Computed values

Q: What does r2SCAN meta-GGA give for orthorhombic Sr3Ag3Ga8 in Immm?
A: The volume-normalised absorption cross-section of a small spherical particle in water over 400–700 nm is 12 μm²/μm³ and the volume-normalised absorption cross-section of a small spherical particle in water over 700–1350 nm is 4.3 μm²/μm³.

Q: What does r2SCAN meta-GGA give for cubic Tl4HgU3O12 in Im-3m?
A: The thallium electric field gradient (V_zz) is 3.45 ×10²¹ V/m², the asymmetry parameter η of the Tl EFG tensor is 0.00, the mercury electric field gradient (V_zz) is 0.00 ×10²¹ V/m², the uranium electric field gradient (V_zz) is 33.7 ×10²¹ V/m² and the asymmetry parameter η of the U EFG tensor is 0.00.

Q: What does r²SCAN with HSE06 band edges give for the point defect O_i in orthorhombic perovskite YScO3?
A: The number of unpaired electrons in the +1 charge state is 1, the number of unpaired electrons in the 0 charge state is 0.00 and the number of unpaired electrons in the -2 charge state is 0.00.

Q: What does r2SCAN meta-GGA give for rhombohedral Na4CeIn3S8 in R-3m?
A: The intraband plasma frequency is 0.57 eV, the root mean square (RMS) electron velocity on the Fermi surface is 1.48 ×10⁵ m/s, the ρ_0 × λ is 426 ×10⁻¹⁶ Ω m², the lowest free-carrier plasma energy is 0.42 eV, the largest intraband plasma frequency is 0.63 eV and the figure of merit ρλ along the optimal transport axis is 358 ×10⁻¹⁶ Ω m².

Q: What does r2SCAN meta-GGA give for rhombohedral Ca2Rh2Zn15 in R-3m?
A: The electronic DOS at the Fermi energy is 0.39 per eV per atom.

Task: estimate the r²SCAN+U result for CuMgMn3O8 in C2/m.
Answer: Mn–O nearest-neighbor distance 1.89 Å, Cu–O nearest-neighbor distance 1.99 Å and Mg–O nearest-neighbor distance 2.04 Å

Task: estimate the r2SCAN meta-GGA result for monoclinic K3VO4·7H2O in P21.
Answer: O–H nearest-neighbor distance 0.98 Å, V–O nearest-neighbor distance 1.70 Å and K–O nearest-neighbor distance 2.69 Å

Task: estimate the perturbation theory (r²SCAN) result for monoclinic Cu2SiTe3 in Cc.
Answer: high-frequency dielectric constant ε_∞ used in the AMSET calculation 14.6

Q: What does r²SCAN+rVV10 give for a (10-12)-oriented surface of trigonal NbMo2Tc3 in P-3m1?
A: The work function Φ is 4.7 eV.

Q: What does r2SCAN meta-GGA give for Ag3AsS4 in Pmn21?
A: The mean Ag Bader volume is 21.9 Å3, the mean As Bader volume is 14.8 Å3 and the mean S Bader volume is 25.0 Å3.

Q: What does AMSET (on r²SCAN's bands) give for CsMg4Sb2P in P4/mmm?
A: The electron mobility in the photodiode is 59.7 cm² V⁻¹ s⁻¹ and the photodiode hole mobility μ_h is 21.9 cm² V⁻¹ s⁻¹.

Q: What does r2SCAN meta-GGA give for tetragonal Sc5Ni4Cu in P4/mmm?
A: The volume is 16 Å3/atom.